Calculated properties

Crystal, Space group, System, Functional, Lowest zone-centre optic mode frequency (negative when imaginary) [cm^-1]
TiAuIn2, P4/mmm, -1.2% uniaxial strain along [001], HSE12s+SOC, 57.17
rhombohedral gadolinium gallium oxide (GdGa3O6), "R3, no. 146", +2.4% uniaxial strain along [0001], DFT (PBEsol), 124.0
CdI2-type silicon disulfide, "P-3m1, no. 164", +1.5% uniaxial strain along [11-20], rev-vdW-DF2, 225.4
HfNi, P4/nmm, -, MACE-MPA-0 (machine-learned potential), 86.79